At the r2SCAN meta-GGA level, Ru₃GaAl₂ (Cmmm) shows a density of electronic states at ε_F of 0.81 per eV per atom.